First-principles data

- SnPbSi2O8 (P2/m, no. 10): PET-OMAD-S (machine-learned potential) lowest optical-branch frequency at the BZ center (negative for an imaginary mode) 110.3 cm⁻¹, mean coefficient of linear thermal expansion at T = 300 K 5.037 ppm/°C, Gruneisen gamma at 300 K 1.139, isobaric heat capacity at 300 K 212.9 J/(mol K), entropy at 298.15 K 196.7 J/(mol K)
- YCu9Ga2 intermetallic (I41/amd, no. 141): DFT (r2SCAN) E_above_hull 35 meV atom⁻¹, atomisation energy per atom 3.91 eV atom⁻¹, D(E_F) 0.45 per eV per atom, γ_bare 12.6 mJ/(mol K²), calculated density 8.15 g/cm3
- WC-type MoN (P-6m2): PET-OMAD-S (machine-learned potential) mean coefficient of linear thermal expansion at T = 300 K 6.906 ppm/°C, Gruneisen gamma at 300 K 2.001, isobaric heat capacity at 300 K 40.40 J/(mol K), entropy at 298.15 K 38.46 J/(mol K)
- HgZn2O3 (Fdd2): DFT (r2SCAN) phonon entropy at 50 K 27.6 J/(mol K), phonon entropy at 100 K 62.4 J/(mol K), phonon entropy at 200 K 121.2 J/(mol K), phonon entropy at 298 K 166.8 J/(mol K), phonon entropy at 600 K 261.6 J/(mol K), phonon entropy at 1000 K 336.0 J/(mol K)